Calculated properties

Formula; Symmetry; Case; Method; Remark; Result
Li4CuAt5; R3m; -; r2SCAN + SOC; -; "valence spin splitting 0.00 meV; conduction spin splitting 1 meV; conduction spin splitting coefficient α 0.15 eV Å"
Dy2(SO3)2(SO4)·2H2O; C2/c; -; hybrid DFT (HSE06); -; "electronic permittivity 2.71; refractive index 1.65; birefringence 0.082; reflectance below the gap 0.060; electronic polarisability 21.2 Å³ per formula unit"
α-quartz GeO2; -; Ti hopping between interstitial positions, q = +2; DFT (r2SCAN); At the highest saddle the closed shell isn't the lowest electronic state; migration barrier (in all three dimensions) 2.33 eV
MgHf2Zr; P4mm; (110) slab, 4.4 Å slab; DFT (PBEsol); -; work function 3.75 eV
ordered ScIn1.5Al0.5; Cmmm; -; DFT (r2SCAN); -; "mean Bader charge (Sc) 1.34 e; mean Bader charge (In) -0.81 e; mean Bader charge (Al) -0.26 e"
LaAgO2; R-3m; -; DFT (r2SCAN); -; "nearest neighbours (Ag–O) 2.04 Å; nearest neighbours (La–O) 2.44 Å"
Sr2VN3; C2/c; O on N's site, site 8f at 0.22 0.34 0.37; r2SCAN with HSE06 band edges; further charges may be stable; "unpaired electrons (charge +1) 0.00; unpaired electrons (charge 0) 1"
Ba2Ag2NiO2Se2; I4/mmm; (001) slab, top layer half a plane of Ag, then Se; DFT (r2SCAN); -; moment within spheres of topmost atoms (Ni) 1.52 μB
VIr4Ga3; I4/mmm; -; DFT (r2SCAN); -; "absorption of a small sphere in water (400 to 700 nm) 9.7 μm²/μm³; absorption of a small sphere in water (700 to 1350 nm) 3.3 μm²/μm³"
Li2CdI4; I-4; -; r2SCAN+rVV10; -; "mean Bader charge (Li) 0.89 e; mean Bader charge (Cd) 0.83 e; mean Bader charge (I) -0.65 e"
CsCu(SO4)2; P-1; -; DFT (r2SCAN); -; "electron density of states mass 20 m_e; effective density of conduction states at 300 K 2.2e+21 per cm³; hole mass 8.8 m_e; hole density of states mass 12 m_e; effective density of valence states at 300 K 1.1e+21 per cm³; distance to the next valence band 0.00 eV"
ZrV8W3; P3m1; -; DFT (r2SCAN); -; "mean Bader basin volume (Zr) 13.7 Å³; mean Bader basin volume (V) 12.4 Å³; mean Bader basin volume (W) 21.0 Å³"